At the r²SCAN level, Ag2 O5 Si1 Ti1 in P4/nmm shows a m<sub>e</sub>* of 0.56 m_e.